DFT results

## Mg6HfO8 (No. 225)
r2SCAN shifted to the HSE06 gap results
onset of direct absorption at 10 per μm: 7.06 eV
direct absorption at 589 nm: 0.00 per μm
efficiency of an ideal solar cell 0.5 μm thick by direct absorption: 0.0 %

## Ba4PbTi3O12 (No. 229)
r2SCAN shifted to the HSE06 gap results
onset of direct absorption at 10 per μm: 4.17 eV
direct absorption at 589 nm: 0.00 per μm
efficiency of an ideal solar cell 0.5 μm thick by direct absorption: 1.6 %

## cubic RbBH4 (No. 216)
r2SCAN shifted to the HSE06 gap results
onset of direct absorption at 10 per μm: 7.53 eV
direct absorption at 589 nm: 0.00 per μm
efficiency of an ideal solar cell 0.5 μm thick by direct absorption: 0.0 %

## Cs4CaCd3Cl12 (No. 229)
r2SCAN+rVV10 shifted to the HSE06 gap results
onset of direct absorption at 10 per μm: 5.53 eV
direct absorption at 589 nm: 0.00 per μm
efficiency of an ideal solar cell 0.5 μm thick by direct absorption: 0.0 %

## MnAu2F8 (P-1)
r2SCAN+U+rVV10 shifted to the HSE06 gap results
onset of direct absorption at 10 per μm: 1.30 eV
efficiency of an ideal solar cell 0.5 μm thick by direct absorption: 32.8 %

## K2AgGaF6 (Fm-3m)
r2SCAN shifted to the HSE06 gap results
onset of direct absorption at 10 per μm: 7.65 eV
direct absorption at 589 nm: 0.00 per μm
efficiency of an ideal solar cell 0.5 μm thick by direct absorption: 0.0 %

## Ba3TeO6 (No. 225)
r2SCAN shifted to the HSE06 gap results
onset of direct absorption at 10 per μm: 6.44 eV
direct absorption at 589 nm: 0.00 per μm
efficiency of an ideal solar cell 0.5 μm thick by direct absorption: 0.0 %

## Ho3Ga5O12 (No. 230)
r2SCAN shifted to the HSE06 gap results
onset of direct absorption at 10 per μm: 6.07 eV
direct absorption at 589 nm: 0.00 per μm
efficiency of an ideal solar cell 0.5 μm thick by direct absorption: 0.0 %